Simulation summary

When RuCo$_4$Li$_4$Si [#10] (double counting: fixed, bands: r2scan, kelvin: 600) is calculated with r²SCAN+DMFT at 600 K with a fixed double counting, the DMFT magnetic-ion character of the band-edge states (lesser of the two edge values, 0 if there is no gap or a broad band defines it) is 0.00 %.
We ran r²SCAN+DMFT at 600 K with a fixed double counting on Mn$_2$Ti$_4$C$_5$As [#194] (double counting: fixed, bands: r2scan, kelvin: 600) and found that its DMFT magnetic-ion character of the band-edge states (lesser of the two edge values, 0 if there is no gap or a broad band defines it) is 0.00 %.
When Co$_{16}$Zr$_6$Si$_7$ G phase is calculated with PBEsol+DMFT at 600 K with a fixed double counting, the DMFT magnetic-ion character of the band-edge states (lesser of the two edge values, 0 if there is no gap or a broad band defines it) is 0.00 %.
We ran PBEsol+DMFT at 600 K on Mn$_3$Mg$_2$O$_7$ [#2] and found that its DMFT magnetic-ion character of the band-edge states (lesser of the two edge values, 0 if there is no gap or a broad band defines it) is 50 % and its average long-lived magnetic moment of the Mn atoms from DMFT is 3.57 Bohr magnetons.
We ran PBEsol+DMFT at 600 K with a fixed double counting on FeCoPd4Be6 [P4/mmm] (double counting: fixed, bands: pbesol, kelvin: 600) and found that its DMFT magnetic-ion character of the band-edge states (lesser of the two edge values, 0 if there is no gap or a broad band defines it) is 0.00 %.
When BiMnO3 [Pnma] (double counting: fixed, bands: pbesol, kelvin: 600) is calculated with PBEsol+DMFT at 600 K with a fixed double counting, the DMFT magnetic-ion character of the band-edge states (lesser of the two edge values, 0 if there is no gap or a broad band defines it) is 0.00 %.
We ran r²SCAN+DMFT at 600 K with a fixed double counting on Co2RhGa2 [I4/mmm] (double counting: fixed, bands: r2scan, kelvin: 600) and found that its DMFT magnetic-ion character of the band-edge states (lesser of the two edge values, 0 if there is no gap or a broad band defines it) is 0.00 %.
We ran PBEsol+DMFT at 600 K with a fixed double counting on Ti$_2$CuTe$_4$ [#227] (double counting: fixed, kelvin: 600) and found that its DMFT magnetic-ion character of the band-edge states (lesser of the two edge values, 0 if there is no gap or a broad band defines it) is 0.00 %.